Q: What does r2SCAN+rVV10 give for HgIn4I2Cl2 (space group C2/m)?
A: The cell volume per atom is 32.7 Å^3/atom.

Task: estimate the r2SCAN+U result for BaLa3Ti4O12 (space group P1).
Answer: vibrational free energy at 50 K 58 meV atom⁻¹, vibrational free energy at 100 K 56 meV atom⁻¹, vibrational free energy at 200 K 46 meV atom⁻¹, vibrational free energy at 298 K 27 meV atom⁻¹, vibrational free energy at 600 K -67 meV atom⁻¹ and vibrational free energy at 1000 K -249 meV atom⁻¹

Q: What does r2SCAN+rVV10 give for a neutral S-on-Se antisite (site 2 of 2) in a sheet of Zr3S2Se4 (27-atom cell)?
A: The conduction band minimum below the vacuum level is 5.18 eV.

Task: estimate the rVV10 result for Co3NCl2I (space group Pm) (remark: doubtful).
Answer: formation energy per atom -0.30 eV/atom

Task: estimate the r²SCAN result for MnPt2Cu (space group I4/mmm).
Answer: plasma energy 5.39 eV, vF,rms 6.52 ×10⁵ m/s, resistivity–mean free path product (ρλ) 11.5 ×10⁻¹⁶ Ω m², lowest plasma frequency ωp 5.05 eV, plasma frequency along the direction where it is highest 5.55 eV and electrical resistivity times electron mean free path (ρ·λ) for transport along the best axis 10.7 ×10⁻¹⁶ Ω m²

Task: estimate the MACE-MPA-0 (machine-learned potential) result for Ca4Mn4Sn3Ge (space group I4mm) (remark: not the ground state; without LO-TO splitting).
Answer: highest Γ-point phonon frequency 185 cm⁻¹

Q: What does r2SCAN+rVV10 give for Zr5Sn3Si (space group P6_3/mcm)?
A: The net spin moment is 0.00 μB/atom.

Task: estimate the r2SCAN + spin-orbit coupling result for KAgSeF6 (space group P312).
Answer: band gap Eg including spin-orbit coupling (r2SCAN) 3.96 eV

Q: What does HSEsol give for KLiMg2Sb2 (space group P-3m1)?
A: The cell volume per atom is 27.4 Å^3/atom.

Q: What does rev-vdW-DF2 give for FePdSe4 (space group C2/m) (magnetic ordering: UUD)?
A: The calculated band gap Eg is 0.00 eV.

Q: What does r2SCAN with HSE06 band edges give for O vacancy in Si2ON2 (space group Cmc21) (remark: further charges may be stable)?
A: The 0–0 transition energy for electron capture starting from charge state +2 is 5.07 eV, the Franck–Condon relaxation energy on electron trapping by the +2 charge state is 2.17 eV, the mean energy of the phonons coupled to electron capture by a center of charge +2 is 56 meV, the lower-bound estimate of the Huang–Rhys parameter S for electron trapping in charge state +2 is 38.4, the classical barrier height Eb for radiationless electron capture at defect charge +2 is 0.97 eV and the peak emission energy Eem for electron capture at charge +2 (if radiative) is 2.90 eV.

Task: estimate the PET-MAD-S 1.6 (machine-learned potential) result for WAlS4 (space group C2/m) (remark: without LO-TO splitting).
Answer: highest Γ-point phonon frequency 447 cm⁻¹

Task: estimate the r2SCAN+rVV10 result for amorphous Sb17Te67Se16 (remark: a learned potential made the glass).
Answer: mass per unit volume 5.657 g/cc, elastic modulus 19.755 GPa, average CN 2.420, mean bond distance 2.804 Å and formation energy per atom 0.030 eV/atom

Q: What does r2SCAN+rVV10 with HSE06 band edges give for In on Cd's site in Cd2SeS (space group P3m1) (site 1b at 1/3 2/3 0.48, in the growth that favours it most)?
A: The formation energy for EF in the middle of the band gap is -0.51 eV.

Q: What does r²SCAN give for FeNiPd (space group C2/m)?
A: The N_3d(EF) of Fe in states/(eV·Fe atom) is 0.60, the N_3d(EF) of Ni in states/(eV·Ni atom) is 0.63 and the N_4d(EF) of Pd in states/(eV·Pd atom) is 0.24.

Task: estimate the DFT-LDA result for Na substituting for Nb in NbS (space group P3m1) (1 in 18).
Answer: density of states N(E) averaged over approximately EF ± 0.4 eV 0.575 states/eV per atom